Calculations on a cobalt-for-boron substitution (Co_B) in h-boron nitride in P63/mmc, hexagonal with the study of a defect (r2SCAN+rVV10, along one configuration coordinate) yield a full width at half-maximum (FWHM) of the defect-related PL band at room temperature of 0.52 eV and a Huang–Rhys parameter S of the defect center of 3.7. With the study of a defect (r2SCAN+rVV10, along one configuration coordinate), we obtain for Ag on Cd's site in HgCd2Se3 in Cc a full width at half-maximum (FWHM) of the defect-related PL band at room temperature of 0.17 eV. Calculations on an aluminum-for-titanium substitution (Al_Ti) in PZT 60/40 (Pb5Zr3Ti2O15) in Cm, monoclinic with the study of a defect (r2SCAN, along one configuration coordinate) yield a full width at half-maximum (FWHM) of the defect-related PL band at room temperature of 0.60 eV and a Huang–Rhys parameter S of the defect center of 21.2. Calculations on a copper-for-zinc substitution (Cu_Zn) in WZn2O4 in C2/c, monoclinic with the study of a defect (r2SCAN, along one configuration coordinate) yield a full width at half-maximum (FWHM) of the defect-related PL band at room temperature of 0.31 eV and a Huang–Rhys parameter S of the defect center of 6.8.